DFT results

| crystal | space group | theory | remark | magnetic moment per formula unit [μB] |
|---|---|---|---|---|
| CrF7Tl2Zn | Ima2 | r2SCAN meta-GGA | another spin order may be lower | 3.00 |